Formula  Space group  System  Theory  Result  lab value
Tl2SrCl4  I4/mmm  gap: HSE06, wavelength: 589, thickness: 500  an independent-particle absorption spectrum (r²SCAN+rVV10, shifted to HSE06's gap)  theoretical offset of the absorption edge above Eg 0.45 eV; variation of the optical absorption onset with polarisation 0.34 eV; optical absorption coefficient α at 589 nm 0.00 per μm; theoretical maximum solar cell efficiency for a film 500 nm thick 0.0 %; n(589 nm) 2.06; birefringence value (Δn) at λ = 589 nm 0.024  -
actinium trichloride  P6_3/m  gap: HSE06, wavelength: 589, thickness: 500  an independent-particle absorption spectrum (r²SCAN, shifted to HSE06's gap)  theoretical offset of the absorption edge above Eg 0.49 eV; variation of the optical absorption onset with polarisation 0.19 eV; optical absorption coefficient α at 589 nm 0.00 per μm; theoretical maximum solar cell efficiency for a film 500 nm thick 0.0 %; n(589 nm) 1.84; birefringence value (Δn) at λ = 589 nm 0.032  -
thallium tetrachloroaurate  C2/c  gap: HSE06, wavelength: 589, thickness: 500  an independent-particle absorption spectrum (r²SCAN+rVV10, shifted to HSE06's gap)  theoretical offset of the absorption edge above Eg 0.68 eV; variation of the optical absorption onset with polarisation 0.63 eV; optical absorption coefficient α at 589 nm 0.47 per μm; theoretical maximum solar cell efficiency for a film 500 nm thick 13.3 %; n(589 nm) 2.27; birefringence value (Δn) at λ = 589 nm 0.576  -
Cs2InAsCl6  Fm-3m  gap: HSE06, wavelength: 589, thickness: 500  an independent-particle absorption spectrum (r²SCAN+rVV10, shifted to HSE06's gap)  theoretical offset of the absorption edge above Eg 0.04 eV; variation of the optical absorption onset with polarisation 0.00 eV  -
ZnHfN2  P3m1  gap: HSE06, wavelength: 589, thickness: 500  an independent-particle absorption spectrum (r²SCAN, shifted to HSE06's gap)  theoretical offset of the absorption edge above Eg 0.41 eV; n(589 nm) 2.73; birefringence value (Δn) at λ = 589 nm 0.187  -
Ba3NbSb2NTe  Pnma  gap: HSE06, wavelength: 589, thickness: 100  an independent-particle absorption spectrum (r²SCAN, shifted to HSE06's gap)  theoretical offset of the absorption edge above Eg 0.05 eV; n(589 nm) 3.72; birefringence value (Δn) at λ = 589 nm 1.316  -
trigonal rubidium hexafluorogermanate  -  gap: own, wavelength: 589, thickness: 500  r²SCAN  theoretical offset of the absorption edge above Eg 0.34 eV; theoretical Kane energy parameter of the lowest vertical band-to-band transition 0.00 eV; variation of the optical absorption onset with polarisation 0.23 eV; optical absorption coefficient α at 589 nm 0.00 per μm; theoretical maximum solar cell efficiency for a film 500 nm thick 0.0 %; n(589 nm) 1.48  Rb2GeF6 (phase not stated): refractive index 1.3898 (at 589 nm, least principal value)
Rb2Sn2O3  I2_13  gap: G0W0, wavelength: 450, thickness: 500  an independent-particle absorption spectrum (r²SCAN+rVV10, shifted to G0W0's gap)  theoretical offset of the absorption edge above Eg 0.04 eV; n(450 nm) 2.25; birefringence value (Δn) at λ = 450 nm 0.000  -
Hg2P2Se6  C2/c  gap: HSE06, wavelength: 589, thickness: 500  an independent-particle absorption spectrum (r²SCAN+rVV10, shifted to HSE06's gap)  theoretical offset of the absorption edge above Eg 0.15 eV; n(589 nm) 3.38; birefringence value (Δn) at λ = 589 nm 0.672  -
zinc blende magnesium selenide  -  gap: G0W0, wavelength: 589, thickness: 500  an independent-particle absorption spectrum (r²SCAN+rVV10, shifted to G0W0's gap)  theoretical offset of the absorption edge above Eg 0.01 eV; variation of the optical absorption onset with polarisation 0.00 eV; optical absorption coefficient α at 589 nm 0.00 per μm; theoretical maximum solar cell efficiency for a film 500 nm thick 0.0 %; n(589 nm) 2.05; birefringence value (Δn) at λ = 589 nm 0.000  MgSe (phase not stated): refractive index 2.44 (at 589 nm)